{"compound": "Ba₃HfF₁₀", "space_group": "Cmcm, No. 63", "method": "DFT (r2SCAN)", "root-mean-square displacement of fluorine atoms along a at 298 K [Å]": 0.113, "b-axis RMS displacement of F at 298 K [Å]": 0.135, "rms thermal displacement of F atoms parallel to c at 298 K [Å]": 0.132}